We ran r2SCAN+rVV10 on a randomly mixed alloy of PbTeSe (Se fraction 0.886) (Fm-3m) and found that its formation energy per atom is -0.64 eV/atom.